Computed values

crystal  space group  system  functional  remark  result
K2MgH4  I4/mmm  Sc_Mg center  HSE06 hybrid DFT  -  (0/+) CTL above the VBM 2.93 eV; donor ionization energy (0/+) 1.58 eV; acceptor ionization energy (−/0) 4.46 eV; (−/0) CTL below the CBM 0.05 eV
sinoite (disilicon dinitride oxide)  -  Va_O center  PBE0  -  (0/2+) CTL above the VBM 1.72 eV; acceptor ionization energy (−/0) 6.15 eV; (2−/−) CTL above the VBM 6.66 eV
K3Ge(OH)S3·H2O  P-1  N_O center, lattice site 2i, frac. coords [0.46, 0.51, 0.21]  r2SCAN with HSE06 band edges  -  (−/+) CTL above the VBM 1.77 eV; (−/+) CTL below the CBM 2.51 eV
4H-silicon carbide  -  F_C-Ge_Si pair  r2SCAN meta-GGA  -  (+/3+) CTL above the VBM 0.51 eV; (0/+) CTL above the VBM 2.41 eV; acceptor ionization energy (−/0) 2.55 eV
SrSi7N10  Pc  C on N's site, site 2a at 0.63 0.13 0.3  r2SCAN with HSE06 band edges  -  (2+/3+) CTL above the VBM 0.77 eV; (2+/3+) CTL below the CBM 4.55 eV; (+/2+) CTL above the VBM 0.96 eV; (+/2+) CTL below the CBM 4.36 eV; (0/+) CTL above the VBM 0.99 eV; donor ionization energy (0/+) 4.33 eV
β-gallium oxide  -  In_Ga-Li_Ga pair  r2SCAN meta-GGA  the host may rearrange around In_Ga–Li_Ga(+2); the host may rearrange around In_Ga–Li_Ga(+1)  (+/2+) CTL above the VBM -0.52 eV
lanthanum aluminate  Cmcm  F_O center, 8f site at (0, 0.31, 0.09)  HSE06 hybrid DFT  further charges may be stable  (−/+) CTL above the VBM 5.30 eV; (−/+) CTL below the CBM 0.78 eV
BaHfSi3O9  P-6c2  Va_Si center  HSE06 hybrid DFT  -  (4−/2−) CTL above the VBM 3.86 eV; (4−/2−) CTL below the CBM 2.62 eV
calcium indium sulfide  Cccm  In_i center  r2SCAN with HSE06 band edges  further charges may be stable  (2+/3+) CTL above the VBM 0.63 eV; (2+/3+) CTL below the CBM 2.48 eV; (+/2+) CTL above the VBM 0.67 eV; (+/2+) CTL below the CBM 2.44 eV; (0/+) CTL above the VBM 3.08 eV; donor ionization energy (0/+) 0.02 eV
CuPt-ordered GaAlAs2  -  Si_Ga center  r2SCAN with HSE06 band edges  -  (0/+) CTL above the VBM 1.70 eV; donor ionization energy (0/+) 0.01 eV
sodium dipotassium citrate  P-1  F_O center, lattice site 2i, frac. coords [0.41, 0.09, 0.2]  HSE06 hybrid DFT  -  (−/+) CTL above the VBM 2.86 eV; (−/+) CTL below the CBM 3.38 eV
BaPdTeO6  P312  Pd_Te center  HSE06 hybrid DFT  -  (0/+) CTL above the VBM 0.50 eV; donor ionization energy (0/+) 2.82 eV; acceptor ionization energy (−/0) 1.24 eV; (−/0) CTL below the CBM 2.08 eV; (2−/−) CTL above the VBM 2.11 eV; (2−/−) CTL below the CBM 1.21 eV